Calculated properties

Calculations on Ca3PtN (Cmcm) with r2SCAN+rVV10 yield a flat-surface absorptance averaged over the solar spectrum of 61 %, a localized surface plasmon resonance quality factor −ε1/ε2 at 1550 nm of 1.58, a spectral reflectance at 1550 nm of 76 % and a reflectance difference between polarizations at 1550 nm of 28 points.

With r²SCAN, we obtain for YZrCo2Ge4 (Immm) a calculated density of 7.38 g/cm^3, an energy above the convex hull of competing phases of -31 meV/atom, a cohesive energy (E_coh) of 4.96 eV atom⁻¹ and a density of states at the Fermi level of 0.40 per eV per atom.

Calculations on ω-titanium ((0001) biaxial strain, ε∥ = -1.5%, ε⊥ = 0) with GGA-PBEsol yield a basal-plane ρλ of 11.71 10⁻¹⁶ Ω m², a ρ0λ along c of 13.44 10⁻¹⁶ Ω m², a strain energy per atom of 6.917 meV/atom and an average in-plane stress (tensile positive) of -4.640 GPa.

With r2SCAN+rVV10, we obtain for Mg2Zn2TeSe3 (Amm2) a Fröhlich polaron mass for electrons of 0.193 m_0, a dimensionless Fröhlich parameter α (electrons) of 0.52, a Fröhlich polaron binding energy for electrons of 17.4 meV, a hole Fröhlich coupling constant α of 1.01, a large hole polaron binding energy of 33.8 meV and a ⟨ħω_LO⟩ of 33 meV.